As8Hf2Ni3Zr2 (P-4m2)
functional: r2SCAN+rVV10
mean density of states in a window of roughly ±0.4 eV centred on E_F: 0.398 states/eV per atom

CoNiSc2Zn2 (Pmna)
functional: vdW-DF3-opt2
mean density of states in a window of roughly ±0.4 eV centred on E_F: 0.808 states/eV per atom

Pt2ScZn (P63/mmc), neutral Sc on the Pt site, 32-atom cell
functional: DFT-r2SCAN
mean density of states in a window of roughly ±0.4 eV centred on E_F: 0.431 states/eV per atom

CaPd4Bi2 (P42/mnm)
functional: r2SCAN+SOC
mean density of states in a window of roughly ±0.4 eV centred on E_F: 0.500 states/eV per atom

CoFeGeRu (P3m1), 3 + 3 superlattice
functional: BLYP
mean density of states in a window of roughly ±0.4 eV centred on E_F: 0.900 states/eV per atom
DOS spin polarization near E_F: -33.97 %
highest spin moment of any atom: 2.854 Bohr magnetons

Hf3GaN (Cmcm), neutral N interstitial, 30-atom cell
functional: DFT-PBEsol
mean density of states in a window of roughly ±0.4 eV centred on E_F: 0.454 states/eV per atom

P2Se4Zr5 (C2/m), substitutional Sc on the Zr site (site 1 of 3), 1 in 15
functional: rev-vdW-DF2
mean density of states in a window of roughly ±0.4 eV centred on E_F: 0.403 states/eV per atom

AuCu3 (I4/mmm), neutral Au vacancy defect, 32-atom cell
functional: DFT-r2SCAN
mean density of states in a window of roughly ±0.4 eV centred on E_F: 0.295 states/eV per atom

BaCuSn3 (I4mm)
functional: TM
mean density of states in a window of roughly ±0.4 eV centred on E_F: 0.293 states/eV per atom

CoTa2 (I4/mcm), substitutional Sb on the Ta site, 1 in 16
functional: BLYP
mean density of states in a window of roughly ±0.4 eV centred on E_F: 0.941 states/eV per atom

Al3La2Pt (R-3m), substitutional In on the Al site, 1 in 12
functional: DFT-r2SCAN
mean density of states in a window of roughly ±0.4 eV centred on E_F: 0.543 states/eV per atom

Na2O6RuSc (P4/mmm), P4/mmm order with 67% unlike pairs
functional: vdW-DF
mean density of states in a window of roughly ±0.4 eV centred on E_F: 0.510 states/eV per atom
highest spin moment of any atom: 0.001 Bohr magnetons